| Formula | Symmetry | Case | measured | Functional | Remark | Result |
|---|---|---|---|---|---|---|
| CsPbCuF6 | Imma | - | - | r2SCAN | - | absolute local spin moment on Cu including SOC 1.15 μ_B |
| BaYAgTe2Se | No. 63 | at 300 K | - | r2SCAN+rVV10 | - | phonon thermal conductivity 1.8 W/(m·K); phonon thermal conductivity of the isotopically pure crystal 1.8 W/(m·K); lattice thermal conductivity at a crystallite size of 100 nm 1.3 W/(m·K); lattice thermal diffusivity 1.3 mm²/s; isochoric volumetric heat capacity 1.35 MJ/(m³ K); heat-capacity-weighted anharmonic phonon linewidth as a percentage of frequency 2.1 |
| baghdadite (Ca3ZrSi2O9) | - | on the r2SCAN+rVV10 structure | refractive index 1.652 (baghdadite, at 589 nm, least principal value) | r2SCAN | of the electrons alone, at long wavelengths | optical refractive index 1.77; birefringence δ 0.0263 |
| K2UI8 | C2/m | - | - | r2SCAN+rVV10 | - | nearest-neighbour spacing d(I–I) 2.82 Å; nearest-neighbour U–I distance 2.99 Å; nearest-neighbour K–I distance 3.40 Å |
| LaPO | No. 63 | - | - | r2SCAN | - | magnetic moment 0.00 μB per atom |
| BaAg2AsSe4 | No. 23 | - | - | r2SCAN+rVV10 | - | volume 26.8 Å^3/atom |
| Sc4RuPt3 | No. 139 | - | - | r2SCAN | - | real part of the dielectric constant at a wavelength of 633 nm -4.8; Im(ε) at 633 nm 10 |
| RbCo2ScBr8 | No. 12 | - | - | r2SCAN+U+rVV10 | - | largest spin magnetic moment in an atom-centered sphere 2.59 μ_B |